Simulation summary

| crystal | symmetry | theory | ΔH_f [eV per atom] |
|---|---|---|---|
| C6H8ClNO2 | P2_1/c | r2SCAN+rVV10 | -0.4 |